Computed values

With r2SCAN meta-GGA, we obtain for FeRh3 [No. 65] a N(E_F) of 0.93 per eV per atom.

With r2SCAN meta-GGA, we obtain for Rh5Pt7 [P-1] a N(E_F) of 1.46 per eV per atom.

With r2SCAN meta-GGA, we obtain for IrCu2Zn [No. 119] a N(E_F) of 0.46 per eV per atom.

With r2SCAN meta-GGA, we obtain for Cr2Fe3Al3 [No. 71] a N(E_F) of 0.54 per eV per atom.

With r2SCAN meta-GGA, we obtain for Ca2CoRh2 [Immm] a N(E_F) of 0.48 per eV per atom.

With r2SCAN meta-GGA, we obtain for Ru2ZrAl [No. 123] a N(E_F) of 0.51 per eV per atom.

With r2SCAN+rVV10, we obtain for La5GeSe4 [No. 87] a N(E_F) of 0.46 per eV per atom.

With r2SCAN meta-GGA, we obtain for LaMgIn2 [No. 225] a N(E_F) of 0.50 per eV per atom.

With r2SCAN meta-GGA, we obtain for LaEuIr2B2N2 [No. 99] a N(E_F) of 0.59 per eV per atom.

With r2SCAN meta-GGA, we obtain for Zr2ZnSb [No. 11] a N(E_F) of 0.49 per eV per atom.

With r2SCAN meta-GGA, we obtain for Y3RhPt2 [No. 65] a N(E_F) of 0.47 per eV per atom.

With r2SCAN meta-GGA, we obtain for Sc5Ni2Ge [No. 140] a N(E_F) of 0.96 per eV per atom.

With r2SCAN meta-GGA, we obtain for Mn7Al12 [P-1] a N(E_F) of 0.47 per eV per atom.

Calculations on SrRhAl4 [Pmma] with r2SCAN meta-GGA yield a N(E_F) of 0.27 per eV per atom.

Calculations on Mg2PtGe2 [No. 12] with r2SCAN meta-GGA yield a N(E_F) of 0.27 per eV per atom.

Calculations on Pd2SnTe3 [P-3m1] with r2SCAN+rVV10 yield a N(E_F) of 0.57 per eV per atom.